First-principles data

Within mBEEF, CoFePt [#194] (remark: doubtful: it includes the strain energy of another functional's geometry) is found to have a ΔHf of -0.26 eV per atom.
MgTl2SeSTe2 [P1] was studied in MACE-MPA-0 (machine-learned potential), where its ΔHf equals -0.38 eV per atom.
Within r2SCAN, Fe3Ni18Al2B6 [R-3m] is found to have a ΔHf of -0.30 eV per atom.
corundum-type Co4Nb2O9 was studied in r2SCAN+D3 (remark: D3 may have made this false), where its ΔHf equals -1.96 eV per atom.
Within r2SCAN+rVV10, CrRhTe4 [P2/m] is found to have a ΔHf of -0.38 eV per atom.
Within r2SCAN, Co3Th7 [#186] is found to have a ΔHf of -0.14 eV per atom.
C2H6O [#7] was studied in r2SCAN+rVV10, where its ΔHf equals -0.40 eV per atom.
CIn2Mo2 [#194] was studied in PBEsol, where its ΔHf equals -0.07 eV per atom.
Within SevenNet-0 (machine-learned potential), CoRhIn4 [Pmmm] (1 + 1 superlattice) is found to have a ΔHf of -0.18 eV per atom.
Within r2SCAN+U, F6FeLi2 [#136] is found to have a ΔHf of -2.62 eV per atom.
Within r2SCAN, NaTl3Os2O9 [Cmcm] is found to have a ΔHf of -1.12 eV per atom.
Within r2SCAN, HfY4Zn5 [#123] is found to have a ΔHf of -0.33 eV per atom.
Within r2SCAN, Co6Ir3Rh [#156] (remark: doubtful: it includes the strain energy of another functional's geometry) is found to have a ΔHf of 0.05 eV per atom.
AuNi2Rh [#123] was studied in r2SCAN, where its ΔHf equals 0.07 eV per atom.
TiAuAl2 [P4/mmm] was studied in r2SCAN, where its ΔHf equals -0.54 eV per atom.
Ba2RhNbO6 [Fm-3m] was studied in PBEsol, where its ΔHf equals -2.55 eV per atom.
Within r2SCAN, C2Hf2Nb [#12] is found to have a ΔHf of -0.79 eV per atom.
Within PET-MAD-S 1.6 (machine-learned potential), ordered PbGe0.4Si0.6 [#44] (remark: doubtful: it relaxed to a cell whose proportions differ from the given one's by over 8%) is found to have a ΔHf of 0.28 eV per atom.
Within r2SCAN+rVV10, GeLi2Se3 [#36] is found to have a ΔHf of -0.89 eV per atom.
Mg2ZnO3 [Cc] was studied in PBEsol, where its ΔHf equals -2.24 eV per atom.
Ag5LaTe4 [#71] was studied in r2SCAN+rVV10, where its ΔHf equals -0.46 eV per atom.
AsBr6Cs2Na [#225] was studied in LDA, where its ΔHf equals -1.52 eV per atom.
AgCl5MnTl [#2] was studied in r2SCAN+U+rVV10, where its ΔHf equals -1.09 eV per atom.
Within r2SCAN, CaBi2O4 [R3m] is found to have a ΔHf of -1.73 eV per atom.